- HfWC2 (R-3m): r²SCAN, from the Fermi surface average Drude plasma frequency 5.23 eV